Simulation summary

Calculations on Cu2C3S3 (P-1) with r2SCAN yield a N_3d(EF) of Cu in states/(eV·Cu atom) of 0.18, a N_2p(EF) of C in states/(eV·C atom) of 0.039 and a N_3p(EF) of S in states/(eV·S atom) of 0.18.